DFT results

At the HSE06 level, Ba2LaNbO6 (barium lanthanum niobium oxide) [C2/m, No. 12] (-2% axial strain in the [100] direction) shows a lattice parameter a of 10.29 angstrom, a b lattice parameter of 6.097 angstrom, a lattice parameter c of 6.126 angstrom, a density of 6.288 g/cm3, an average nearest-neighbor distance of 2.172 angstrom and a minimum first-shell distance around La of 2.365 angstrom.